Computed values

In3Rh2Ti3 (space group P-62m); isotropic Eliashberg theory in r2SCAN; isotropic Eliashberg Tc (r2SCAN, SOC-corrected where applicable): 0.0 K